Calculated properties

According to DFT (r2SCAN), Sc<sub>12</sub>Co<sub>6</sub>In (Im-3) has a magnetic moment on the scandium atom of -0.13 Bohr magnetons and a magnetic moment on the cobalt atom of 0.80 Bohr magnetons. At the DFT (LDA) level, a two-dimensional structure of CdI2-type VBr<sub>2</sub> (P-3m1) (number of layers: 4) (remark: not the ground state) shows a net magnetization of 1.0 Bohr magnetons per atom. At the DFT (r2SCAN) level, CuZnCr4S8 (F-43m) (at 300 K) (remark: metallic, and in good metals electrons carry most of the heat; the lattice part leaves out scattering by electrons, so may be too high) shows a lattice component of thermal conductivity (κ<sub>l</sub>) of 16 W m-1 K-1, a phonon thermal conductivity of the isotopically pure crystal of 16 W m-1 K-1, a κ<sub>L</sub> at 100 nm grain size of 6.6 W m-1 K-1, a phonon thermal diffusivity D<sub>ph</sub> of 7.5 mm²/s, an isochoric heat capacity per unit volume of 2.10 MJ/(m³ K) and a heat-capacity-weighted anharmonic linewidth (% of frequency) of 0.87. According to r2SCAN+rVV10 shifted to the HSE06 gap, C<sub>12</sub>H<sub>16</sub>MgO<sub>8</sub> (P2<sub>1</sub>/c) has an E<sub>onset</sub> (direct absorption, α = 1/μm) of 4.66 eV, a calculated absorption onset energy minus bandgap of 0.04 eV, an E<sub>onset</sub> (direct absorption, α = 10/μm) of 4.66 eV, a direct contribution to the absorption coefficient at 589 nm of 0.00 per μm and a theoretical maximum power conversion efficiency of a 0.5 μm thick solar cell from direct absorption of 0.0 %. At the DFT (r2SCAN) level, the 119Sn Mössbauer parameters of In<sub>3</sub>Ga<sub>12</sub>Sn (P4/mmm) shows an isomer shift (IS) at the Sn site relative to CaSnO<sub>3</sub> or SnO<sub>2</sub> of 2.59 mm/s, a Sn Mössbauer ΔE<sub>Q</sub> of -0.78 mm/s, an electric field gradient (EFG) V<sub>zz</sub> at tin nuclei of 9.46 ×10²¹ V/m² and a (V<sub>xx</sub> − V<sub>yy</sub>)/V<sub>zz</sub> at the Sn site of 0.00. At the DFT (r2SCAN) level, Li<sub>2</sub>Sr<sub>2</sub>Nb<sub>4</sub>O<sub>13</sub> (I4/mmm) shows an average Bader volume of Li of 3.2 Å^3, an average Bader volume of Sr of 15.4 Å^3, an average Bader volume of Nb of 8.9 Å^3 and an average Bader volume of O of 14.5 Å^3. According to DFT (r2SCAN), ScPdSn<sub>2</sub> (I4/mmm) has a CIELAB lightness L* of 84, a colour parameter a* of 3, a CIELAB b* of 4 and a chroma (C*<sub>ab</sub>) of 5. At the PET-OMat-S (machine-learned potential) level, CsHg<sub>2</sub>GaTe<sub>4</sub> (I222) (with the lattice vectors of CsHg<sub>2</sub>InTe<sub>4</sub>) shows a compression modulus of 7 GPa. According to DFT (r2SCAN), Y<sub>5</sub>Co<sub>2</sub>Ga (I4/mcm) has a net magnetization of 0.0 Bohr magnetons per atom. According to DFT (r2SCAN), BaCa(BO3)F (Cm) has a 5p orbital population per Ba atom (occupied states) of 5.9, a Ba 5p-band center vs. VBM (occupied states) of -11.03 eV, a 2p orbital population per B atom (occupied states) of 1.1, a B 2p-band center vs. VBM (occupied states) of -3.90 eV, a 2p orbital population per O atom (occupied states) of 5.2 and an O 2p-band center vs. VBM (occupied states) of -2.29 eV. According to DFT (r2SCAN), CrCo (Cm) has a saturation magnetization of 1.19 T and a DOS spin polarization at E<sub>F</sub> of -16 %. At the DFT (r2SCAN) level, Hf<sub>2</sub>MoSb (P4/mmm) shows a DOS at E<sub>F</sub> of 0.55 per eV per atom. At the DFT (r2SCAN) level, K3(CO3)F (R-3c) shows a 3p orbital population per K atom (occupied states) of 6.0, a K 3p-band center vs. VBM (occupied states) of -12.19 eV, a 2p orbital population per C atom (occupied states) of 1.4, a C 2p-band center vs. VBM (occupied states) of -5.66 eV, a 2p orbital population per O atom (occupied states) of 4.9 and an O 2p-band center vs. VBM (occupied states) of -2.76 eV. At the r2SCAN+rVV10 level, NbSeBr3 (P2/c) shows a 4d orbital population per Nb atom (occupied states) of 3.9, a 4p orbital population per Se atom (occupied states) of 4.0, a Se 4p-band center vs. VBM (occupied states) of -3.47 eV, a 4p orbital population per Br atom (occupied states) of 5.3 and a Br 4p-band center vs. VBM (occupied states) of -2.95 eV. At the PET-OMat-S+D3(BJ) (machine-learned potential) level, a sheet of SiS2 (two layers, parallel, S over a deeper S) shows a bilayer binding energy of 0.312 J/m2. At the r2SCAN+rVV10 level, CsRb<sub>4</sub>CuO<sub>2</sub>Se (P4/mmm) shows an electric field gradient (EFG) V<sub>zz</sub> at cesium nuclei of -15.4 ×10²¹ V/m², a (V<sub>xx</sub> − V<sub>yy</sub>)/V<sub>zz</sub> at the Cs site of 0.00, an absolute value of the nuclear quadrupole coupling constant of cesium of 1.28 MHz, a max. NQR freq. (Cs) of 0.274 MHz, an electric field gradient (EFG) V<sub>zz</sub> at rubidium nuclei of -12.1 ×10²¹ V/m² and a (V<sub>xx</sub> − V<sub>yy</sub>)/V<sub>zz</sub> at the Rb site of 0.10. At the r2SCAN+rVV10 level, K<sub>4</sub>Cu<sub>2</sub>SbAs (Amm2) shows a volume per atom of 30 Å3/atom. At the r2SCAN+rVV10 level, CsLiMgS<sub>2</sub> (C2/m) shows a b-axis hole effective mass of 1.5 m₀, a valence-band hole effective mass at an angle of 17° to the reciprocal axis c* of 5.9 m₀ and a hole effective mass at 17° from the a axis of 7.0 m₀. According to rVV10, HfZrSnS<sub>6</sub> (R3) (external pressure of 0.5 GPa) has a lowest ω<sub>opt</sub>(Γ) (< 0 if imaginary) of 39.91 1/cm. According to r2SCAN+U, Rb<sub>2</sub>CuMgF<sub>6</sub> (Pmmm) has an E<sub>hull</sub> of 25 meV per atom and a theoretical density of 4.58 g cm⁻³. At the r2SCAN+rVV10 with HSE06 band edges level, monolayer GeSe on ZrSiTe (remark: this method failed a lab check: a barrier's change between two contacts, against spectra) shows a barrier height Φ<sub>Bn</sub> of 1.552 eV and a barrier height Φ<sub>Bp</sub> of 0.319 eV. At the DFT (r2SCAN) level, PdPt<sub>2</sub>In<sub>2</sub> (C2/c) shows a heat of formation of -0.5 eV per atom. At the hybrid DFT (HSE06) level, YAgPb (P6<sub>3</sub>/mmc) shows a compression modulus of 67 GPa. According to DFT (r2SCAN), omeiite (OsAs2) (Pnnm) has a distance between the nearest osmium and arsenic atoms of 2.46 Å. At the r2SCAN+rVV10 level, an ordered In<sub>0.5</sub>Ga<sub>0.5</sub>S(0001) slab (P6<sub>3</sub>mc) shows a specific surface energy of 0.1 J/m2. At the DFT (r2SCAN) level, TlPmMo2O8 (P4/nnc) shows a distance between the nearest molybdenum and oxygen atoms of 1.77 Å, a distance between the nearest promethium and oxygen atoms of 2.44 Å and a distance between the nearest thallium and oxygen atoms of 3.01 Å. According to DFT (r2SCAN), BaCaRh2O8 (C2) has an average distance from the Rh site to its 6 nearest neighbors of 1.943 Å. At the DFT (r2SCAN) level, ScCoBN (P4/nmm) shows a Θ<sub>CW</sub> of 12 K. According to DFT (r2SCAN), a SrPtGe(001) slab (P2<sub>1</sub>3) (13.2 Å thin film) has a mean density of states in a window of roughly ±0.2 eV centred on E<sub>F</sub> of 0.368 states/eV per atom. At the r2SCAN+rVV10 level, C<sub>11</sub>H<sub>12</sub>N<sub>6</sub>O<sub>3</sub> (Cc) shows a heat of formation of -0.1 eV per atom. According to r2SCAN+U, MgNiO<sub>2</sub> (P4<sub>2</sub>/mmc) has a shear modulus μ of 123 GPa and a modulus of elasticity in tension of 303 GPa. According to r2SCAN+rVV10, Ba(SH)I (P63mc) has a volume per atom of 33 Å3/atom.